Within r2SCAN+rVV10, orthorhombic Y5Ge2Sb2 (space group Cmce, No. 64) is found to have a magnitude of e²qQ/h at the Sb site of 54.0 MHz and a position of the highest-frequency peak in the antimony NQR spectrum of 15.2 MHz.
tetragonal RhW2B2 (space group P4/mbm, No. 127) was studied in DFT-r2SCAN, where its magnitude of e²qQ/h at the B site equals 0.061 MHz and its position of the highest-frequency peak in the boron NQR spectrum equals 0.035 MHz.
Within DFT-r2SCAN, monoclinic ZnScSb2 (space group Cm, No. 8) is found to have a magnitude of e²qQ/h at the Zn site of 10.3 MHz and a position of the highest-frequency peak in the zinc NQR spectrum of 3.09 MHz.
tetragonal InZn4Pd3La2 (space group P-4m2, No. 115) was studied in DFT-r2SCAN, where its magnitude of e²qQ/h at the In site equals 144 MHz and its position of the highest-frequency peak in the indium NQR spectrum equals 24.0 MHz.
wurtzite cuprous iodide (space group P63mc, No. 186) was studied in r2SCAN+rVV10, where its magnitude of e²qQ/h at the I site equals 31.1 MHz and its position of the highest-frequency peak in the iodine NQR spectrum equals 9.32 MHz.
hexagonal Al9Co2Eu (space group P6/mmm, No. 191) was studied in DFT-r2SCAN, where its magnitude of e²qQ/h at the Co site equals 27.4 MHz and its position of the highest-frequency peak in the cobalt NQR spectrum equals 5.86 MHz.
MoCoNi3 (space group Cm) was studied in DFT-r2SCAN, where its magnitude of e²qQ/h at the Co site equals 22.0 MHz and its position of the highest-frequency peak in the cobalt NQR spectrum equals 4.69 MHz.
Within DFT-r2SCAN, double perovskite CaSr2TeO6 is found to have a magnitude of e²qQ/h at the Ca site of 0.392 MHz, a position of the highest-frequency peak in the calcium NQR spectrum of 0.083 MHz, an EFG V_zz (Te) of -0.63 ×10²¹ V/m² and a quadrupole asymmetry parameter for tellurium of 0.80.
orthorhombic SnGaAu6Sr2 (space group Pmmn, No. 59) was studied in DFT-r2SCAN, where its magnitude of e²qQ/h at the Ga site equals 12.8 MHz, its position of the highest-frequency peak in the gallium NQR spectrum equals 7.26 MHz, its EFG V_zz (Sn) equals 8.44 ×10²¹ V/m² and its quadrupole asymmetry parameter for tin equals 0.95.
CuIn4AlSe8 (space group P-42m) was studied in r2SCAN+rVV10, where its magnitude of e²qQ/h at the In site equals 133 MHz, its position of the highest-frequency peak in the indium NQR spectrum equals 20.4 MHz, its EFG V_zz (Al) equals 0.63 ×10²¹ V/m², its quadrupole asymmetry parameter for aluminum equals 0.00, its magnitude of e²qQ/h at the Al site equals 2.25 MHz and its position of the highest-frequency peak in the aluminum NQR spectrum equals 0.674 MHz.
Within DFT-r2SCAN, monoclinic RhRb2Cs2O4 (space group C2/m, No. 12) is found to have a magnitude of e²qQ/h at the O site of 4.49 MHz and a position of the highest-frequency peak in the oxygen NQR spectrum of 1.34 MHz.
Within r2SCAN+rVV10, SrCa8Bi6 (space group R-3) is found to have a magnitude of e²qQ/h at the Bi site of 72.7 MHz and a position of the highest-frequency peak in the bismuth NQR spectrum of 11.4 MHz.
Within DFT-r2SCAN, tetragonal SnRhNiMn (space group I-4m2, No. 119) is found to have a magnitude of e²qQ/h at the Ni site of 8.04 MHz, a position of the highest-frequency peak in the nickel NQR spectrum of 4.02 MHz, an EFG V_zz (Rh) of 0.59 ×10²¹ V/m², a quadrupole asymmetry parameter for rhodium of 0.00, an EFG V_zz (Sn) of -0.23 ×10²¹ V/m² and a quadrupole asymmetry parameter for tin of 0.00.
BaCaAu2Zn2 (space group P-3m1) was studied in DFT-r2SCAN, where its magnitude of e²qQ/h at the Zn site equals 20.3 MHz and its position of the highest-frequency peak in the zinc NQR spectrum equals 6.10 MHz.
BaPdZnSb2 (space group P4/nmm) was studied in r2SCAN+rVV10, where its magnitude of e²qQ/h at the Pd site equals 47.7 MHz, its position of the highest-frequency peak in the palladium NQR spectrum equals 14.3 MHz, its EFG V_zz (Zn) equals -0.51 ×10²¹ V/m², its quadrupole asymmetry parameter for zinc equals 0.00, its magnitude of e²qQ/h at the Zn site equals 1.49 MHz and its position of the highest-frequency peak in the zinc NQR spectrum equals 0.447 MHz.
Within r2SCAN+rVV10, triclinic C12H17BO4S (space group P-1, No. 2) is found to have a magnitude of e²qQ/h at the S site of 28.1 MHz and a position of the highest-frequency peak in the sulfur NQR spectrum of 15.1 MHz.
tetragonal Cr3Sr2As2O2 (space group I4/mmm, No. 139) was studied in DFT-r2SCAN, where its magnitude of e²qQ/h at the As site equals 28.3 MHz, its position of the highest-frequency peak in the arsenic NQR spectrum equals 14.1 MHz, its EFG V_zz (O) equals 5.46 ×10²¹ V/m², its quadrupole asymmetry parameter for oxygen equals 0.55, its magnitude of e²qQ/h at the O site equals 3.38 MHz and its position of the highest-frequency peak in the oxygen NQR spectrum equals 0.964 MHz.
Within r2SCAN+rVV10, hexagonal GaSr3K3Sb4 (space group P63mc, No. 186) is found to have a magnitude of e²qQ/h at the Sr site of 19.4 MHz, a position of the highest-frequency peak in the strontium NQR spectrum of 3.04 MHz, an EFG V_zz (Ga) of 2.15 ×10²¹ V/m², a quadrupole asymmetry parameter for gallium of 0.00, a magnitude of e²qQ/h at the Ga site of 8.90 MHz and a position of the highest-frequency peak in the gallium NQR spectrum of 4.45 MHz.
tetragonal Ir2CrHf (space group P4/mmm, No. 123) was studied in DFT-r2SCAN, where its magnitude of e²qQ/h at the Cr site equals 5.76 MHz and its position of the highest-frequency peak in the chromium NQR spectrum equals 2.88 MHz.
monoclinic C7H4Cl4FGaO (space group P21/m, No. 11) was studied in r2SCAN+rVV10, where its magnitude of e²qQ/h at the O site equals 7.14 MHz, its position of the highest-frequency peak in the oxygen NQR spectrum equals 1.95 MHz, its EFG V_zz (F) equals 26.8 ×10²¹ V/m² and its quadrupole asymmetry parameter for fluorine equals 0.29.
Within DFT-r2SCAN, rhombohedral Nb3HfCa4N8 (space group R-3m, No. 166) is found to have a magnitude of e²qQ/h at the Nb site of 16.6 MHz and a position of the highest-frequency peak in the niobium NQR spectrum of 2.68 MHz.
orthorhombic Zr2HfN (space group Immm, No. 71) was studied in DFT-r2SCAN, where its magnitude of e²qQ/h at the Zr site equals 29.3 MHz, its position of the highest-frequency peak in the zirconium NQR spectrum equals 8.51 MHz, its EFG V_zz (N) equals -1.69 ×10²¹ V/m², its quadrupole asymmetry parameter for nitrogen equals 0.21, its magnitude of e²qQ/h at the N site equals 0.835 MHz and its position of the highest-frequency peak in the nitrogen NQR spectrum equals 0.671 MHz.
Within DFT-r2SCAN, trigonal Ga2Pd2YCa (space group P-3m1, No. 164) is found to have a magnitude of e²qQ/h at the Ga site of 59.2 MHz and a position of the highest-frequency peak in the gallium NQR spectrum of 29.6 MHz.
tetragonal Ni2Hf2Sb (space group P4/mbm, No. 127) was studied in DFT-r2SCAN, where its magnitude of e²qQ/h at the Ni site equals 10.9 MHz, its position of the highest-frequency peak in the nickel NQR spectrum equals 5.99 MHz, its EFG V_zz (Sb) equals -9.09 ×10²¹ V/m², its quadrupole asymmetry parameter for antimony equals 0.00, its magnitude of e²qQ/h at the Sb site equals 119 MHz and its position of the highest-frequency peak in the antimony NQR spectrum equals 35.8 MHz.
Sr3ZnNiO6 (space group R-3c) was studied in r2SCAN+U, where its magnitude of e²qQ/h at the Zn site equals 14.5 MHz, its position of the highest-frequency peak in the zinc NQR spectrum equals 4.34 MHz, its EFG V_zz (Ni) equals 1.21 ×10²¹ V/m², its quadrupole asymmetry parameter for nickel equals 0.00, its magnitude of e²qQ/h at the Ni site equals 4.76 MHz and its position of the highest-frequency peak in the nickel NQR spectrum equals 2.38 MHz.
orthorhombic Zn3Rb2S4 (space group Ibam, No. 72) was studied in DFT-r2SCAN, where its magnitude of e²qQ/h at the S site equals 6.11 MHz and its position of the highest-frequency peak in the sulfur NQR spectrum equals 3.38 MHz.
Within r2SCAN+U+rVV10, orthorhombic TiAl2Br8 (space group Pnnm, No. 58) is found to have a magnitude of e²qQ/h at the Ti site of 31.5 MHz and a position of the highest-frequency peak in the titanium NQR spectrum of 6.55 MHz.
HfZrNiAs (space group P21/m) was studied in DFT-r2SCAN, where its magnitude of e²qQ/h at the Zr site equals 10.3 MHz, its position of the highest-frequency peak in the zirconium NQR spectrum equals 3.07 MHz, its EFG V_zz (Ni) equals -4.28 ×10²¹ V/m², its quadrupole asymmetry parameter for nickel equals 0.15, its magnitude of e²qQ/h at the Ni site equals 16.8 MHz and its position of the highest-frequency peak in the nickel NQR spectrum equals 8.41 MHz.
Within r2SCAN+rVV10, ZnSb (space group P21/c) is found to have a magnitude of e²qQ/h at the Sb site of 371 MHz and a position of the highest-frequency peak in the antimony NQR spectrum of 105 MHz.
Within r2SCAN+rVV10, orthorhombic bismuth oxide fluoride (BiOF) (space group Pnma, No. 62) is found to have a magnitude of e²qQ/h at the O site of 2.53 MHz, a position of the highest-frequency peak in the oxygen NQR spectrum of 0.758 MHz, an EFG V_zz (F) of 2.30 ×10²¹ V/m² and a quadrupole asymmetry parameter for fluorine of 0.51.
beta-zirconium nitride iodide was studied in r2SCAN+rVV10, where its magnitude of e²qQ/h at the N site equals 0.633 MHz, its position of the highest-frequency peak in the nitrogen NQR spectrum equals 0.475 MHz, its EFG V_zz (I) equals 17.7 ×10²¹ V/m², its quadrupole asymmetry parameter for iodine equals 0.00, its magnitude of e²qQ/h at the I site equals 294 MHz and its position of the highest-frequency peak in the iodine NQR spectrum equals 88.1 MHz.
monoclinic VLa2CaO6 (space group P21/c, No. 14) was studied in r2SCAN+U, where its magnitude of e²qQ/h at the La site equals 66.6 MHz, its position of the highest-frequency peak in the lanthanum NQR spectrum equals 14.0 MHz, its EFG V_zz (V) equals 5.65 ×10²¹ V/m², its quadrupole asymmetry parameter for vanadium equals 0.16, its magnitude of e²qQ/h at the V site equals 7.11 MHz and its position of the highest-frequency peak in the vanadium NQR spectrum equals 1.52 MHz.